DFT results

DFT (r2SCAN) gives MgIr2Ga (P4/mmm) an average Mg Bader charge of 1.63 e, an average Ir Bader charge of -1.19 e and an average Ga Bader charge of 0.76 e.
DFT (r2SCAN) predicts that Sc4Nb2In3N3 (C2/c) has an average Sc Bader charge of 1.58 e, an average Nb Bader charge of 1.07 e, an average In Bader charge of -0.93 e and an average N Bader charge of -1.90 e.
DFT (r2SCAN) gives LiDyO2 (Pnma) an average Li Bader charge of 0.88 e, an average Dy Bader charge of 2.14 e and an average O Bader charge of -1.51 e.
r²SCAN+rVV10 predicts that Cs5Bi2At (I4/mcm) has an average Cs Bader charge of 0.68 e, an average Bi Bader charge of -1.28 e and an average At Bader charge of -0.82 e.
DFT (r2SCAN) predicts that monoclinic Pr2SiO4Te has an average Pr Bader charge of 2.17 e, an average Si Bader charge of 3.30 e, an average O Bader charge of -1.60 e and an average Te Bader charge of -1.24 e.
DFT (r2SCAN) gives Cs2U2W2O13 (P-1) an average Cs Bader charge of 0.93 e, an average U Bader charge of 3.07 e, an average W Bader charge of 3.03 e and an average O Bader charge of -1.08 e.
DFT (r2SCAN) predicts that MoMnFe (R-3m) has an average Mo Bader charge of 0.28 e, an average Mn Bader charge of -0.01 e and an average Fe Bader charge of -0.27 e.
r²SCAN+U+rVV10 predicts that Rb2CuBr2Cl2 (Cmce) has an average Rb Bader charge of 0.86 e, an average Cu Bader charge of 0.93 e, an average Br Bader charge of -0.65 e and an average Cl Bader charge of -0.67 e.
DFT (r2SCAN) gives Mn4CoIrSi2 (P-4m2) an average Mn Bader charge of 0.42 e, an average Co Bader charge of -0.37 e, an average Ir Bader charge of -1.45 e and an average Si Bader charge of 0.06 e.
r²SCAN+rVV10 gives C4H5O3F3 (C2) an average C Bader charge of 1.04 e, an average H Bader charge of 0.30 e, an average O Bader charge of -1.21 e and an average F Bader charge of -0.68 e.
r²SCAN+rVV10 predicts that RbK2Tl2Cl5 (Immm) has an average Rb Bader charge of 0.85 e, an average K Bader charge of 0.85 e, an average Tl Bader charge of 0.71 e and an average Cl Bader charge of -0.80 e.
DFT (r2SCAN) gives LaNi2P2 (P4/nmm) an average La Bader charge of 1.57 e, an average Ni Bader charge of -0.04 e and an average P Bader charge of -0.75 e.
r²SCAN+rVV10 gives cubic K2PtBr6 (Fm-3m) an average K Bader charge of 0.88 e, an average Pt Bader charge of 0.66 e and an average Br Bader charge of -0.40 e.
DFT (r2SCAN) predicts that Ti3NiPd3As4 (Pm) has an average Ti Bader charge of 1.47 e, an average Ni Bader charge of -0.12 e, an average Pd Bader charge of -0.40 e and an average As Bader charge of -0.77 e.
DFT (r2SCAN) predicts that Ba6PdPtIn (P312) has an average Ba Bader charge of 0.98 e, an average Pd Bader charge of -1.78 e, an average Pt Bader charge of -1.95 e and an average In Bader charge of -2.15 e.
DFT (r2SCAN) predicts that Sr2AgAu6Ge (C2/m) has an average Sr Bader charge of 1.51 e, an average Ag Bader charge of -0.03 e, an average Au Bader charge of -0.55 e and an average Ge Bader charge of 0.32 e.
DFT (r2SCAN) gives Sc2TaIr5B2 (P4/mbm) an average Sc Bader charge of 1.72 e, an average Ta Bader charge of 1.61 e, an average Ir Bader charge of -1.01 e and an average B Bader charge of -0.01 e.
DFT (r2SCAN) predicts that BaPdSn2Ge (I4mm) has an average Ba Bader charge of 1.26 e, an average Pd Bader charge of -0.85 e, an average Sn Bader charge of 0.05 e and an average Ge Bader charge of -0.52 e.
DFT (r2SCAN) gives NbPdAu2 (P4/mmm) an average Nb Bader charge of 1.11 e, an average Pd Bader charge of -0.02 e and an average Au Bader charge of -0.55 e.
DFT (r2SCAN) predicts that LaSiP3 (Pna21) has an average La Bader charge of 1.73 e, an average Si Bader charge of 2.15 e and an average P Bader charge of -1.29 e.
DFT (r2SCAN) gives TaFePd6 (P4/mmm) an average Ta Bader charge of 1.63 e, an average Fe Bader charge of 0.81 e and an average Pd Bader charge of -0.41 e.
DFT (r2SCAN) predicts that BaLaIn (P4/nmm) has an average Ba Bader charge of 0.76 e, an average La Bader charge of 0.83 e and an average In Bader charge of -1.59 e.
DFT (r2SCAN) predicts that TiAl5 (P6322) has an average Ti Bader charge of 0.90 e and an average Al Bader charge of -0.18 e.
DFT (r2SCAN) gives Na7Y2(P3O10)(P2O7)2 (P2/c) an average Na Bader charge of 0.91 e, an average Y Bader charge of 2.34 e, an average P Bader charge of 3.87 e and an average O Bader charge of -1.59 e.